Simulation summary

Within PBEsol, GaSbSr (space group P3m1) is found to have a cell volume of 85.63 Å³ and a number of atoms in the cell of 3.
Within PBEsol, Ba2Rh2Zn (space group R-3m) is found to have a volume of the unit cell (hexagonal axes, 15 atoms) of 478.5 Å³ and a volume per atom of 31.90 Å³.
GaAlP2 (space group P-4m2) was studied in PET-MAD-S 1.6 (machine-learned potential), where its unit cell volume (4 atoms) equals 81.56 Å³.
Within r²SCAN+D3(BJ), Sn2Pt2S6TeSe (space group Cm) is found to have a cell volume of 535.9 Å³ and a number of formula units Z of 2.